- LaGdI₅Br [P1]: r2SCAN+rVV10 (remark: the magnetic order is undecided) magnetic moment 7.00 μB per formula unit
- Mn₃B₄ [Immm]: revPBE+D3 magnetic moment 2.0 μB per formula unit
- Cu₂Hg₃Cl₈ [R3̄m]: r2SCAN+rVV10 magnetic moment 0.00 μB per formula unit
- K4AgPO4 [P21/m]: r2SCAN magnetic moment 0.00 μB per formula unit
- Cu₃Al [P4/nmm]: r2SCAN magnetic moment 0.00 μB per formula unit
- K₂ZnH₂Te [Pmmn]: r2SCAN+rVV10 magnetic moment 0.00 μB per formula unit
- CuZnO2 [P-4m2]: PBE+U magnetic moment 1.00 μB per formula unit
- WReB4 [Pmm2]: r2SCAN magnetic moment 0.00 μB per formula unit